First-principles data

Crystal  Space group  System  Functional  Remark  Result  measured
tetragonal Ca₂Si (dicalcium silicide)  P4/n  -  hybrid DFT (HSE06)  -  theoretical energy gap 0.81 eV  Ca2Si (Pnma): band gap = 0.9 eV (298 K)
orthorhombic TiCrAs₂(211) surface  Pmma  -  DFT (r2SCAN)  -  WF 4.53 eV  -
orthorhombic VNi  Cmmm  -  vdW-DF2  -  lowest optical phonon frequency at Γ (imaginary shown as negative) -58.78 cm^-1  -
Ge5SnS5Te  P3m1  -3.6% biaxial strain in the (0001) plane, other dimensions held  r2SCAN+rVV10  doubtful: it relaxed to a cell whose proportions differ from the given one's by over 8%  lowest optical phonon frequency at Γ (imaginary shown as negative) 15.55 cm^-1  -
rhombohedral Ta₆Zn₇  R3̄m  -  DFT (r2SCAN)  -  energy width of the hyperbolic regime 0.00 eV; chroma C* 4; CIE L* 78; colour coordinate a* 1; b* component in CIE L*a*b* color space 4; lowest of the three principal plasma energies 2.15 eV  -
Al0.375Ga0.625As/AlAs0.6875P0.3125 on GaAs(001)  -  -  HSE06 + spin-orbit coupling  -  conduction-band offset (second layer minus the first layer) -0.356 eV; valence-band offset (first layer minus the second layer) 0.474 eV; theoretical E_g(first layer) 1.81 eV; theoretical E_g(second layer) 1.93 eV  -
monoclinic C₆H₃Li₂N₃O₇  P2₁  -  r2SCAN+rVV10  -  elastic tensor component C46 -2.7 GPa  -
orthorhombic LaPd₆Si₆  Ibam  -  DFT (r2SCAN)  -  small-sphere absorption in water over the 400–700 nm range 14 μm²/μm³; small-sphere absorption in water over the 700–1350 nm range 4.9 μm²/μm³  -
monoclinic ScVAsSe₂  P2/m  -  r2SCAN+rVV10  -  volume per atom 21.1 A^3/atom  -
tetragonal Nb₂FeRh₉  P4/mmm  -  DFT (r2SCAN)  -  site-projected magnetic moment of Fe 3.44 μ_B  -
orthorhombic Cu₂ZnGeSe₂S₂  Pmn2₁  substitutional fluorine on the selenium site (FSe)  hybrid DFT (HSE06)  -  charge-state transition level (+1/−1) referenced to the VBM 0.91 eV; charge-state transition level (+1/−1) under the CBM 0.54 eV  -
trigonal Ca₂Au₂AsSb  P3m1  -  SevenNet-0 (machine-learned potential)  -  c44 14.74 GPa; Hill-averaged Poisson ratio 0.368; polycrystalline longitudinal sound velocity 2.902 km s⁻¹; transverse sound velocity v_t of the polycrystalline aggregate 1.326 km s⁻¹; Θ_D (elastic) 153.3 K  -
monoclinic Bi₄O₅Br₂  P2₁  -  DFT (r2SCAN)  -  modulus of elasticity in shear 22.1 GPa; Young's modulus (Y) 55.2 GPa; Poisson ratio (ν) 0.25; mass density 7.93 g cm⁻³; bulk modulus 34.8 GPa; A_U 0.65  -
monoclinic Mg₂Ge₃O₈  C2/m  substitutional aluminum on the germanium site (AlGe), site at 0 0 0, multiplicity 2, Wyckoff letter a  hybrid DFT (HSE06)  further charges may be stable  charge-state transition level (0/−1) referenced to the VBM 0.90 eV; charge-state transition level (0/−1) under the CBM 4.41 eV  -
orthorhombic Mo₂RhCo  Pmmm  -  RPA@r2SCAN  -  formation energy -0.03 eV per atom  -
Co2RhS4  Imma  -  DFT (r2SCAN)  -  elastic tensor component C44 59.9 GPa; elastic tensor component C55 61.3 GPa; elastic tensor component C66 53.2 GPa  -
monoclinic La₄Ge₅Si₂  P2/m  -  DFT (r2SCAN)  -  Ge 4p orbital occupancy per atom 2.6; occupied Ge 4p band center relative to the Fermi level -2.81 eV; Si 3p orbital occupancy per atom 2.7; occupied Si 3p band center relative to the Fermi level -3.64 eV  -
HgNi  Pm-3m  -0.75% biaxial strain in the (001) plane  PBEsol+DMFT  -  theoretical energy gap 0.00 eV  -
orthorhombic Cs₂RbInP₂  Ibam  substitutional barium on the cesium site (BaCs)  DD-RSH-CAM  -  charge-state transition level (+1/0) referenced to the VBM 1.89 eV; charge-state transition level (+1/0) under the CBM 0.03 eV  -
Ga2SeS  R3m  neutral S vacancy, 28-atom cell, from the pure elements  rev-vdW-DF2  -  formation energy 3.16 eV  -
tetragonal CaCoF₄(101) surface  I4₁/a  film thickness 9.4 Å  DFT-PBEsol  -  maximum spin magnetic moment on a single atom 2.589 μ_B  -
triclinic KAlAs₂O₇  P1̄  electrons  r2SCAN + spin-orbit coupling  -  thermopower S with 1e+18 carriers/cm³ at 300 K -406 uV/K; thermopower S with 1e+19 carriers/cm³ at 300 K -215 uV/K; thermopower S with 1e+20 carriers/cm³ at 300 K -70 uV/K  -
tetragonal LaNiRhSnP  P4/nmm  -  DFT (r2SCAN)  -  La 5d contribution to N(E_F) in states per eV per La atom 0.58; La 4f contribution to N(E_F) in states per eV per La atom 0.088; Ni 3d contribution to N(E_F) in states per eV per Ni atom 0.43; Rh 4d contribution to N(E_F) in states per eV per Rh atom 0.98; Sn 5s contribution to N(E_F) in states per eV per Sn atom 0.053; Sn 5p contribution to N(E_F) in states per eV per Sn atom 0.21  -
rhombohedral Cd₄ZnSe₅  R3m  zinc vacancy (VZn)  r2SCAN+rVV10 with HSE06 band edges  -  zero-phonon line (ZPL) for electron capture at q = -1 0.73 eV; reorganization energy for electron capture by the q = -1 defect 0.44 eV; ⟨ħω⟩ (e⁻ capture, initial q = -1) 16 meV; lower bound on the Huang–Rhys factor S for electron capture in charge state -1 27.6; classical barrier for nonradiative electron capture in the -1 charge state 0.05 eV  -
CrNiAl2  P4/mmm  -  DFT (r2SCAN)  -  magnetic moment 0.00 μ_B/atom  -
trigonal BaLaCd₂Zn₂  P3̄m1  -  hybrid DFT (HSE06)  -  electronic DOS in a window of about ±0.2 eV centered on the Fermi energy 0.767 states/eV per atom  -
SrCaMg2Sn2  P3m1  -  DFT (r2SCAN)  -  L* (CIELAB colour) 81; color coordinate a* 0.00; b* (CIELAB color) 3; CIE 1976 a,b chroma 3  -
orthorhombic Cl₃F  Cmc2₁  pressurized to 4 GPa  r2SCAN+D3(BJ)  -  lowest optical phonon frequency at Γ (imaginary shown as negative) -31.21 cm^-1  -
Cs3Rb4AgF8  C2/m  -  r2SCAN + spin-orbit coupling  -  energy separation of the spin-split valence bands 0.00 meV; linear-in-k valence-band spin-splitting parameter 0.00 eV Å; spin splitting of the conduction band 0.00 meV; conduction-band spin-splitting coefficient α 0.00 eV Å  -
cubic BaZn  Pm3̄m  -  MS1  -  volume per atom 34.4 A^3/atom  -
monoclinic Ni₁₉Ge₁₂  C2  -  DFT (r2SCAN)  -  mass density 8.63 g cm⁻³; ΔE vs. competing phases 1 meV per atom; crystal binding energy relative to isolated atoms 4.62 eV per atom; DOS at the Fermi level 0.57 per eV per atom  -
monoclinic RbK₂Tl₃Br₆  C2/m  -  r2SCAN+rVV10  -  m_e* 0.45 m₀  -